Crystal	Space group	Theory	Result
Ta2MoSi	Ama2	DFT (r2SCAN)	volume of the unit cell (16 atoms) 253.5 Å³; volume per atom 15.84 Å³
BeZnSi2As4	C2	MACE-MPA-0 (machine-learned potential)	volume of the unit cell 1001 Å³; number of atoms in the cell 48
ordered Hf0.6Ti0.4O2	R-3m	DFT-PBEsol	conventional cell volume (hexagonal axes) 448.5 Å³; number of atoms in the cell 45; volume per atom 9.966 Å³
cobalt ruthenium silicide (Co3RuSi8)	Pm-3m	DFT (LDA)	cell volume 153.7 Å³; number of formula units Z 1; volume per atom 12.81 Å³
RhSi	P21/c	DFT (r2SCAN)	cell volume (Z = 4) 105.5 Å³; volume per atom 13.19 Å³
lithium strontium iridium oxide (Li3Sr2IrO6)	P-1	DFT (r2SCAN)	volume of the conventional unit cell 149.8 Å³; number of atoms in the cell 12
scandium osmium phosphide (ScOsP)	R3	DFT (r2SCAN)	volume of the unit cell (hexagonal axes) 1207 Å³; number of atoms in the cell 81
In7PAs5Sb	R3m	DFT-PBEsol	unit cell volume (hexagonal axes, 42 atoms) 1204 Å³
CuBSeS	P-4	PET-MAD-S 1.6 (machine-learned potential)	conventional cell volume 247.4 Å³; number of formula units Z 4
cesium tantalum hydride (CsTaH6)	R-3	DFT-PBEsol	conventional cell volume (hexagonal axes) 646.2 Å³; number of formula units Z 3; volume per atom 26.93 Å³
LuIn2AuO6	P-1	hybrid DFT (HSE06)	cell volume (Z = 1) 128.3 Å³
indium gallium aluminum arsenide (InGaAl3As5)	Imm2	PET-OMAD-S (machine-learned potential)	volume of the conventional unit cell 477.3 Å³; number of formula units Z 2; volume per atom 23.86 Å³